Ga<sub>2</sub>InAs<sub>2</sub>Sb (P3m1, trigonal) / DFT (r2SCAN) / unit cell volume (6 atoms) 160.5 Å³ / volume per atom 26.75 Å³
IrB (F-43m) / r²SCAN+rVV10 / unit cell volume (Z = 4) 102.6 Å³ / volume per atom 12.83 Å³
Sn<sub>2</sub>Mg<sub>4</sub>BaSi (P4/mmm, tetragonal) / SCAN+rVV10 / unit cell volume 206.2 Å³ / number of atoms in the cell 8 / volume per atom 25.78 Å³
Ta<sub>7</sub>B<sub>2</sub> (Pmc2<sub>1</sub>, orthorhombic) / DFT (r2SCAN) / unit cell volume (Z = 8) 1082 Å³ / volume per atom 15.03 Å³
AgSrO<sub>2</sub> (P4/mmm, tetragonal) / DFT (r2SCAN) / unit cell volume (Z = 1) 59.27 Å³
Be<sub>2</sub>MoC<sub>2</sub> (P6<sub>3</sub>/mmc, hexagonal) / DFT (r2SCAN) / unit cell volume 80.70 Å³ / number of atoms in the cell 10
MgV<sub>2</sub>As<sub>2</sub>O<sub>8</sub>F<sub>2</sub> (P1, triclinic) / r²SCAN+U / unit cell volume 185.2 Å³ / number of formula units Z 1 / volume per atom 12.35 Å³
Ag5Cr2F12 (P-1) / DFT (r2SCAN) / unit cell volume 268.3 Å³ / number of formula units Z 1
CdZn3Se3Te (P3m1) / DFT (r2SCAN) / unit cell volume 204.7 Å³ / number of formula units Z 1
Cu<sub>2</sub>TaZr (P4mm, tetragonal) / DFT-PBEsol / unit cell volume (Z = 3) 187.3 Å³ / volume per atom 15.61 Å³
LuEr<sub>2</sub>C<sub>2</sub> (P2<sub>1</sub>/m, monoclinic) / DFT (r2SCAN) / unit cell volume (10 atoms) 191.4 Å³
HgBa2CoO4 (P4/mmm) / PET-OMat-S (machine-learned potential) / unit cell volume (8 atoms) 154.2 Å³
CaScTaIr2 (I-4m2, #119) / WC / unit cell volume 205.9 Å³ / number of formula units Z 2 / volume per atom 20.59 Å³
calcium tetraborate (CaB<sub>4</sub>O<sub>7</sub>) (P2<sub>1</sub>/c, monoclinic) / DFT-PBE / unit cell volume 988.8 Å³ / number of atoms in the cell 96 / volume per atom 10.30 Å³
Ca<sub>2</sub>AsSb<sub>2</sub> (Immm, orthorhombic) / hybrid DFT (HSE06) / unit cell volume (Z = 2) 272.2 Å³ / volume per atom 27.22 Å³
SnInMg<sub>2</sub>Ba<sub>8</sub> (I4/mmm, tetragonal) / N12 / unit cell volume 1133 Å³ / number of formula units Z 2